Formula	Space group	Method	Cohesive energy by diffusion Monte Carlo [eV per atom]
BaMg2O3 (barium magnesium oxide)	Cmc2_1	diffusion Monte Carlo on cohesion (with LDA's fixed nodes)	5.04